## BaHfO6SnSr in No. 216
r2SCAN meta-GGA results
maximum electronic contribution to the Pockels coefficient: 0.01 pm/V
refractive index: 2.012

## sulvanite Cu3S4V in No. 215, Cu on the vanadium site (Cu_{V})
r²SCAN with HSE06 band edges results
number of unpaired electrons in the +1 charge state: 1
number of unpaired electrons in the 0 charge state: 2
number of unpaired electrons in the -1 charge state: 3
number of unpaired electrons in the -2 charge state: 2